First-principles data

r2SCAN+U run on CaCr₃(BO₃)₄ in R32, #155 finished: intraband plasma frequency = 0.75 eV, rms band velocity at the Fermi level = 0.96 ×10⁵ m/s, ρ0 × λ = 86.4 ×10⁻¹⁶ Ω m², smallest principal plasma frequency = 0.71 eV, ωp,max = 0.84 eV, resistivity scaling figure of merit ρλ for the best axis = 69.7 ×10⁻¹⁶ Ω m²
r²SCAN run on Hf₅Fe₄Pt in P4/mmm, #123 finished: intraband plasma frequency = 3.46 eV, rms band velocity at the Fermi level = 4.12 ×10⁵ m/s, ρ0 × λ = 18.6 ×10⁻¹⁶ Ω m², smallest principal plasma frequency = 3.06 eV, ωp,max = 3.64 eV, resistivity scaling figure of merit ρλ for the best axis = 16.7 ×10⁻¹⁶ Ω m²